Ag₄TiIr₃(SO₄)₈ in #2; r2SCANh; volume of the unit cell (Z = 1): 607.7 Å³
cubic germanium telluride in #225; rSCAN; volume of the unit cell: 212.8 Å³; number of atoms in the cell: 8